First-principles data

At the r2SCAN, harmonic level, Ra2Si [Pnma] shows an edge wavenumber ratio ν_high/ν_low for the first gap in the r2SCAN lattice vibration spectrum (1 in the absence of a gap) of 1.68, a zero-point energy (ZPE) calculated with r2SCAN of 16.5 meV per atom and a S_vib(298 K, r2SCAN) of 155.4 J/(mol K).
According to r2SCAN, harmonic, Ba3Ga3NbSi2O14 [P321] has an edge wavenumber ratio ν_high/ν_low for the first gap in the r2SCAN lattice vibration spectrum (1 in the absence of a gap) of 1.09, a zero-point energy (ZPE) calculated with r2SCAN of 71.6 meV per atom and a S_vib(298 K, r2SCAN) of 476 J/(mol K).
At the r2SCAN, harmonic level, tetragonal Mn2FeB2 [P4/mbm, #127] shows an edge wavenumber ratio ν_high/ν_low for the first gap in the r2SCAN lattice vibration spectrum (1 in the absence of a gap) of 1.5, a zero-point energy (ZPE) calculated with r2SCAN of 68.4 meV per atom and a S_vib(298 K, r2SCAN) of 83.0 J/(mol K).
According to r2SCAN, harmonic, orthorhombic Sm2BeO4 [Pna21, #33] has an edge wavenumber ratio ν_high/ν_low for the first gap in the r2SCAN lattice vibration spectrum (1 in the absence of a gap) of 1.05, a zero-point energy (ZPE) calculated with r2SCAN of 70.3 meV per atom and a S_vib(298 K, r2SCAN) of 137.9 J/(mol K).
At the r2SCAN+rVV10, harmonic level, tetragonal TmScRh2Te2 [P-4m2, #115] (element: Te) shows an edge wavenumber ratio ν_high/ν_low for the first gap in the r2SCAN lattice vibration spectrum (1 in the absence of a gap) of 1.1, a zero-point energy (ZPE) calculated with r2SCAN of 27.6 meV per atom, a S_vib(298 K, r2SCAN) of 213.0 J/(mol K), an average vibrational frequency of Te (r2SCAN) of 139 cm^-1, a mean force constant of Te (r2SCAN) of 157 N/m and a square root of the one-axis MSD of tellurium atoms at 0 K calculated with the r²SCAN functional of 0.0327 Å.
According to r2SCAN, harmonic, tetragonal Hf3GeO8 [I-42m, #121] has an edge wavenumber ratio ν_high/ν_low for the first gap in the r2SCAN lattice vibration spectrum (1 in the absence of a gap) of 1.01, a zero-point energy (ZPE) calculated with r2SCAN of 71.9 meV per atom and a S_vib(298 K, r2SCAN) of 223 J/(mol K).
At the r2SCAN+rVV10, harmonic level, monoclinic Mg6Se5S [C2/m, #12] shows an edge wavenumber ratio ν_high/ν_low for the first gap in the r2SCAN lattice vibration spectrum (1 in the absence of a gap) of 1, a zero-point energy (ZPE) calculated with r2SCAN of 33.3 meV per atom and a S_vib(298 K, r2SCAN) of 374 J/(mol K).
At the r2SCAN, harmonic level, rhombohedral LaFe6Pt2InSb24 [R-3, #148] (element: In) shows an edge wavenumber ratio ν_high/ν_low for the first gap in the r2SCAN lattice vibration spectrum (1 in the absence of a gap) of 1.2, a zero-point energy (ZPE) calculated with r2SCAN of 27.6 meV per atom, a S_vib(298 K, r2SCAN) of 1251 J/(mol K), an average vibrational frequency of In (r2SCAN) of 40 cm^-1, a mean force constant of In (r2SCAN) of 15 N/m and a square root of the one-axis MSD of indium atoms at 0 K calculated with the r²SCAN functional of 0.0655 Å.
According to r2SCAN+rVV10, harmonic, Ti2Ta2Ga5Sb3 [P2] (element: Sb) has an edge wavenumber ratio ν_high/ν_low for the first gap in the r2SCAN lattice vibration spectrum (1 in the absence of a gap) of 1.05, a zero-point energy (ZPE) calculated with r2SCAN of 29.5 meV per atom, a S_vib(298 K, r2SCAN) of 409 J/(mol K), an average vibrational frequency of Sb (r2SCAN) of 147 cm^-1, a mean force constant of Sb (r2SCAN) of 175 N/m and a square root of the one-axis MSD of antimony atoms at 0 K calculated with the r²SCAN functional of 0.0332 Å.
According to r2SCAN, harmonic, cubic Cd2Zn [Fm-3m, #225] has an edge wavenumber ratio ν_high/ν_low for the first gap in the r2SCAN lattice vibration spectrum (1 in the absence of a gap) of 1.27, a zero-point energy (ZPE) calculated with r2SCAN of 18.1 meV per atom and a S_vib(298 K, r2SCAN) of 140.7 J/(mol K).
According to r2SCAN, harmonic, rhombohedral Ca6Cd2As2S5 [R-3m, #166] has an edge wavenumber ratio ν_high/ν_low for the first gap in the r2SCAN lattice vibration spectrum (1 in the absence of a gap) of 1, a zero-point energy (ZPE) calculated with r2SCAN of 31.8 meV per atom and a S_vib(298 K, r2SCAN) of 488 J/(mol K).
At the r2SCAN, harmonic level, cubic ScHf3N4 [Pm-3m, #221] (element: Sc) shows an edge wavenumber ratio ν_high/ν_low for the first gap in the r2SCAN lattice vibration spectrum (1 in the absence of a gap) of 1.45, a zero-point energy (ZPE) calculated with r2SCAN of 63.0 meV per atom, a S_vib(298 K, r2SCAN) of 161.6 J/(mol K), an average vibrational frequency of Sc (r2SCAN) of 280 cm^-1, a mean force constant of Sc (r2SCAN) of 217 N/m and a square root of the one-axis MSD of scandium atoms at 0 K calculated with the r²SCAN functional of 0.0378 Å.